First-principles data

Task: estimate the r²SCAN result for Sc<sub>2</sub>KF<sub>7</sub> in Cmmm (remark: has imaginary modes).
Answer: wavenumber of the most imaginary phonon mode -40 1/cm, ω<sub>max</sub> 651 1/cm and maximum longitudinal phonon frequency at the Gamma point 651 1/cm